| crystal | symmetry | method | result |
|---|---|---|---|
| Cs2NaAsBr5Cl | I4mm | PBEsol | unit-cell volume 650.0 Å³; number of formula units Z 2 |
| Zr2Nb5Pb | P4/mmm | r2SCAN | volume of the unit cell (Z = 1) 159.8 Å³ |
| Rh2CoAl4 | P4/mmm | HSE06 | unit cell volume 97.62 Å³; number of formula units Z 1; volume per atom 13.95 Å³ |
| CuPtS2 | Pmmm | r2SCAN | volume of the unit cell (4 atoms) 73.72 Å³ |
| Ba3BrFN2Sr | No. 6 | HSE06 | unit cell volume (Z = 2) 398.3 Å³; volume per atom 24.90 Å³ |
| Hg3S4Te2Zn3 | No. 8 | r2SCAN+D3(BJ) | conventional cell volume (Z = 2) 604.0 Å³ |
| CaRh2S6 | P-31m | HSE06 | unit cell volume (9 atoms) 169.6 Å³ |
| LaMg3 | No. 225 | r2SCAN | unit-cell volume (Z = 4) 422.1 Å³ |
| InSn4 | No. 68 | vdW-DF-C09 | volume of the unit cell 569.0 Å³; number of formula units Z 4; volume per atom 28.45 Å³ |
| BiF6K2Na | No. 123 | PBE+D4 | cell volume 195.6 Å³; number of atoms in the cell 10 |
| V3WTe7Se | R3m | r2SCAN+rVV10 | unit-cell volume (hexagonal axes) 912.6 Å³; number of atoms in the cell 36 |
| Br4MnRbTl | No. 11 | r2SCAN+U+rVV10 | unit cell volume (Z = 2) 476.3 Å³ |
| As5O14Sc | No. 62 | r2SCAN | unit cell volume (80 atoms) 1090 Å³ |
| As4BIn3 | No. 6 | PET-OMat-S (machine-learned potential) | unit cell volume (8 atoms) 201.2 Å³ |
| HfO8SiZr2 | No. 21 | PBE | cell volume (24 atoms) 310.6 Å³ |
| GaLiSSe | No. 24 | vdW-DF3-opt2 | volume of the unit cell (16 atoms) 343.9 Å³ |
| AlGeLi3O5 | No. 33 | r2SCANh | unit cell volume 409.6 Å³; number of atoms in the cell 40 |
| Al2Cu2S3Se | No. 6 | optPBE-vdW | volume of the conventional unit cell 197.9 Å³; number of formula units Z 1 |
| IrO5Sc2 | No. 1 | r2SCAN | conventional cell volume (Z = 8) 731.5 Å³ |
| CuAu-ordered Ga2SbAs | P-4m2 | LDA | conventional cell volume (4 atoms) 99.71 Å³ |
| Ag2Ba3P4 | No. 12 | rev-vdW-DF2 | unit cell volume 462.5 Å³; number of formula units Z 2 |
| Se5TaV | No. 12 | PBE | conventional cell volume 906.1 Å³; number of formula units Z 4 |
| HfCrCo | Imma | r2SCAN | unit cell volume 173.2 Å³; number of atoms in the cell 12 |
| CuNbO3 | Cmcm | PBEsol | volume of the unit cell 433.2 Å³; number of atoms in the cell 40 |